Simulation summary

Calculations on YSc8 (space group I4/mmm) with DFT (r2SCAN) yield a Bader volume averaged over Y sites of 25.9 Å³ and a Bader volume averaged over Sc sites of 25.1 Å³.

Calculations on hexagonal Fe2HfSb (space group #194) with DFT (r2SCAN) yield a Bader volume averaged over Fe sites of 14.3 Å³, a Bader volume averaged over Hf sites of 14.2 Å³ and a Bader volume averaged over Sb sites of 22.4 Å³.

With DFT (r2SCAN), we obtain for orthorhombic RuRhInSn (space group #47) a Bader volume averaged over Ru sites of 17.8 Å³, a Bader volume averaged over Rh sites of 17.7 Å³, a Bader volume averaged over In sites of 14.6 Å³ and a Bader volume averaged over Sn sites of 15.9 Å³.

Calculations on tetragonal C9H20Br4ClN (space group #82) with r2SCAN+rVV10 yield a Bader volume averaged over C sites of 8.7 Å³, a Bader volume averaged over H sites of 6.3 Å³, a Bader volume averaged over N sites of 7.2 Å³, a Bader volume averaged over Br sites of 33.0 Å³ and a Bader volume averaged over Cl sites of 32.4 Å³.

Calculations on monoclinic Y3ZnAl3 (space group #12) with DFT (r2SCAN) yield a Bader volume averaged over Y sites of 18.3 Å³, a Bader volume averaged over Zn sites of 25.5 Å³ and a Bader volume averaged over Al sites of 27.5 Å³.

Calculations on LaPtCuSn2 (space group P21/m) with DFT (r2SCAN) yield a Bader volume averaged over La sites of 23.1 Å³, a Bader volume averaged over Pt sites of 26.3 Å³, a Bader volume averaged over Cu sites of 17.1 Å³ and a Bader volume averaged over Sn sites of 22.1 Å³.

With r2SCAN+rVV10, we obtain for Tl3Bi2ScSe6 (space group C2/m) a Bader volume averaged over Tl sites of 30.2 Å³, a Bader volume averaged over Bi sites of 23.5 Å³, a Bader volume averaged over Sc sites of 11.2 Å³ and a Bader volume averaged over Se sites of 31.7 Å³.

Calculations on tetragonal Nb5GaSi2 (space group #140) with DFT (r2SCAN) yield a Bader volume averaged over Nb sites of 16.0 Å³, a Bader volume averaged over Ga sites of 18.1 Å³ and a Bader volume averaged over Si sites of 16.6 Å³.

Calculations on Y3RhGa5 (space group P-62m) with DFT (r2SCAN) yield a Bader volume averaged over Y sites of 15.9 Å³, a Bader volume averaged over Rh sites of 22.5 Å³ and a Bader volume averaged over Ga sites of 21.3 Å³.

Calculations on triclinic Ti3O5(SO3) (space group #1) with r2SCAN+U yield a Bader volume averaged over Ti sites of 7.5 Å³, a Bader volume averaged over S sites of 11.1 Å³ and a Bader volume averaged over O sites of 14.9 Å³.

Calculations on tetragonal Mg4Au5Ge (space group #123) with DFT (r2SCAN) yield a Bader volume averaged over Mg sites of 5.7 Å³, a Bader volume averaged over Au sites of 27.4 Å³ and a Bader volume averaged over Ge sites of 16.4 Å³.

With r2SCAN+rVV10, we obtain for K2MnSe2 (space group Ibam) a Bader volume averaged over K sites of 22.7 Å³, a Bader volume averaged over Mn sites of 14.0 Å³ and a Bader volume averaged over Se sites of 43.6 Å³.

Calculations on SrGaOsO5 (space group C2/c) with DFT (r2SCAN) yield a Bader volume averaged over Sr sites of 16.5 Å³, a Bader volume averaged over Ga sites of 8.9 Å³, a Bader volume averaged over Os sites of 10.7 Å³ and a Bader volume averaged over O sites of 13.7 Å³.

Calculations on orthorhombic Ba3Au2Sn7 (space group #65) with DFT (r2SCAN) yield a Bader volume averaged over Ba sites of 27.7 Å³, a Bader volume averaged over Au sites of 28.9 Å³ and a Bader volume averaged over Sn sites of 31.2 Å³.

With DFT (r2SCAN), we obtain for tetragonal Ac2MgGa7 (space group #115) a Bader volume averaged over Ac sites of 26.8 Å³, a Bader volume averaged over Mg sites of 7.2 Å³ and a Bader volume averaged over Ga sites of 22.7 Å³.

Calculations on cubic MgAl5S8 (space group #216) with DFT (r2SCAN) yield a Bader volume averaged over Mg sites of 6.0 Å³, a Bader volume averaged over Al sites of 5.2 Å³ and a Bader volume averaged over S sites of 28.2 Å³.

With DFT (r2SCAN), we obtain for rhombohedral Eu6TeO12 (space group #148) a Bader volume averaged over Eu sites of 15.3 Å³, a Bader volume averaged over Te sites of 8.8 Å³ and a Bader volume averaged over O sites of 14.4 Å³.

With DFT (r2SCAN), we obtain for orthorhombic Ba4PtTi2O10 (space group #64) a Bader volume averaged over Ba sites of 23.0 Å³, a Bader volume averaged over Pt sites of 12.1 Å³, a Bader volume averaged over Ti sites of 6.9 Å³ and a Bader volume averaged over O sites of 13.6 Å³.

Calculations on orthorhombic C4H2BrIN2 (space group #62) with r2SCAN+rVV10 yield a Bader volume averaged over C sites of 8.9 Å³, a Bader volume averaged over H sites of 5.6 Å³, a Bader volume averaged over N sites of 15.7 Å³, a Bader volume averaged over I sites of 43.0 Å³ and a Bader volume averaged over Br sites of 35.7 Å³.

With DFT (r2SCAN), we obtain for tetragonal Sb2O(SO4)2 (space group #92) a Bader volume averaged over Sb sites of 19.1 Å³, a Bader volume averaged over S sites of 3.5 Å³ and a Bader volume averaged over O sites of 15.7 Å³.

Calculations on orthorhombic TiRhCu (space group #62) with DFT (r2SCAN) yield a Bader volume averaged over Ti sites of 9.4 Å³, a Bader volume averaged over Rh sites of 18.9 Å³ and a Bader volume averaged over Cu sites of 13.0 Å³.

Calculations on tetragonal YbCo2Ge2 (space group #139) with DFT (r2SCAN) yield a Bader volume averaged over Yb sites of 15.2 Å³, a Bader volume averaged over Co sites of 13.5 Å³ and a Bader volume averaged over Ge sites of 17.8 Å³.

Calculations on SrAu2In4 (space group Cmmm) with DFT (r2SCAN) yield a Bader volume averaged over Sr sites of 20.3 Å³, a Bader volume averaged over Au sites of 29.3 Å³ and a Bader volume averaged over In sites of 24.1 Å³.

Calculations on monoclinic Rb2K3TlBr6 (space group #12) with r2SCAN+rVV10 yield a Bader volume averaged over Rb sites of 29.0 Å³, a Bader volume averaged over K sites of 22.1 Å³, a Bader volume averaged over Tl sites of 34.3 Å³ and a Bader volume averaged over Br sites of 46.8 Å³.